{"compound": "HfZnMn", "space_group": "I4mm", "method": "PBEsol+DMFT", "electronic specific heat coefficient [mJ/(mol K²)]": 34.08}
{"compound": "ZrV3C4", "space_group": "Pm-3m", "system": "on the lattice of TaV3C4", "method": "PBEsol+DMFT", "electronic specific heat coefficient [mJ/(mol K²)]": 11.184}
{"compound": "Mn3FeC4", "space_group": "Pmm2", "method": "PBEsol+DMFT", "electronic specific heat coefficient [mJ/(mol K²)]": 89.44}
{"compound": "Ca2Ag4InAl3", "space_group": "P-4m2", "method": "DFT (r2SCAN)", "energy above the hull (EAH) [meV/atom]": 82, "atomisation energy per atom [eV/atom]": 3.13, "N(E_F) [per eV per atom]": 0.42, "bare Sommerfeld coefficient [mJ/(mol K²)]": 10.0, "calculated density [g/cm³]": 5.46}
{"compound": "Sn2Au4SbBi", "space_group": "I4/mmm", "method": "DFT-PBEsol", "frequency of the lowest Γ-point optical mode (negative values denote imaginary frequencies) [cm^-1]": 27.53, "directionally averaged linear coefficient of thermal expansion (CTE) at 300 K [ppm/°C]": 11.25, "heat-capacity-weighted average of the mode Grüneisen parameters at 300 K": 1.657, "heat capacity at constant pressure (300 K) [J/(mol K)]": 202.24, "entropy S at T = 298.15 K [J/(mol K)]": 417.68}
{"compound": "La2Ir2Ge", "space_group": "C2/c", "method": "DFT (r2SCAN)", "energy above the hull (EAH) [meV/atom]": 21, "atomisation energy per atom [eV/atom]": 6.07, "N(E_F) [per eV per atom]": 0.58, "bare Sommerfeld coefficient [mJ/(mol K²)]": 6.80, "calculated density [g/cm³]": 11.05, "E_form (SOC) [eV/atom]": -0.859}
{"compound": "K2Na(CO3)(HCO3)·2H2O", "space_group": "Pnma", "method": "r2SCAN+rVV10", "isochoric heat capacity C_V at T = 50 K [J/(mol K)]": 68, "isochoric heat capacity C_V at T = 100 K [J/(mol K)]": 146, "isochoric heat capacity C_V at T = 200 K [J/(mol K)]": 212, "isochoric heat capacity C_V at T = 298 K [J/(mol K)]": 254, "isochoric heat capacity C_V at T = 600 K [J/(mol K)]": 335, "isochoric heat capacity C_V at T = 1000 K [J/(mol K)]": 383}
{"compound": "1T-PdSe2", "space_group": "P-3m1", "system": "+2.25% shear strain between [0001] and [1-100]", "method": "PBEsol+DMFT", "electronic specific heat coefficient [mJ/(mol K²)]": 3.093}
{"compound": "NaCrF6", "space_group": "Pnma", "method": "r2SCAN+U", "isochoric heat capacity C_V at T = 50 K [J/(mol K)]": 43.2, "isochoric heat capacity C_V at T = 100 K [J/(mol K)]": 85.6, "isochoric heat capacity C_V at T = 200 K [J/(mol K)]": 136.0, "isochoric heat capacity C_V at T = 298 K [J/(mol K)]": 160.8, "isochoric heat capacity C_V at T = 600 K [J/(mol K)]": 187.2, "isochoric heat capacity C_V at T = 1000 K [J/(mol K)]": 195.2}
{"compound": "Mo7Co", "space_group": "Im-3m", "method": "PBEsol+DMFT", "electronic specific heat coefficient [mJ/(mol K²)]": 38.648}
{"compound": "Y6Ga2S", "space_group": "P21/c", "method": "DFT (r2SCAN)", "energy above the hull (EAH) [meV/atom]": 18, "atomisation energy per atom [eV/atom]": 4.56, "N(E_F) [per eV per atom]": 0.44, "bare Sommerfeld coefficient [mJ/(mol K²)]": 9.27, "calculated density [g/cm³]": 4.80}
{"compound": "VSnS3Se", "space_group": "Ima2", "system": "-1% biaxial strain in the (001) plane", "method": "PBEsol+DMFT", "electronic specific heat coefficient [mJ/(mol K²)]": 23.382}
{"compound": "ZrRuNiSi2", "space_group": "I-4m2", "method": "PBEsol+DMFT", "electronic specific heat coefficient [mJ/(mol K²)]": 5.980}
{"compound": "Sc2Se3", "space_group": "R-3c", "method": "PET-OMAD-S (machine-learned potential)", "frequency of the lowest Γ-point optical mode (negative values denote imaginary frequencies) [cm^-1]": 74.06, "directionally averaged linear coefficient of thermal expansion (CTE) at 300 K [ppm/°C]": 10.31, "heat-capacity-weighted average of the mode Grüneisen parameters at 300 K": 1.244, "heat capacity at constant pressure (300 K) [J/(mol K)]": 119.60, "entropy S at T = 298.15 K [J/(mol K)]": 176.75}
{"compound": "Mg2AgPtSb2", "space_group": "P-4m2", "method": "DFT (r2SCAN)", "directionally averaged linear coefficient of thermal expansion (CTE) at 300 K [ppm/°C]": 13.41, "heat-capacity-weighted average of the mode Grüneisen parameters at 300 K": 1.754, "heat capacity at constant pressure (300 K) [J/(mol K)]": 146.82, "entropy S at T = 298.15 K [J/(mol K)]": 221.76}
{"compound": "Ni5S", "space_group": "P-1", "system": "on the lattice of Pd5S", "method": "PBEsol+DMFT", "remark": "doubtful: the cells may differ in a second way, such as a distortion that only some of them made, so their differences needn't come from the stated change", "electronic specific heat coefficient [mJ/(mol K²)]": 89.10}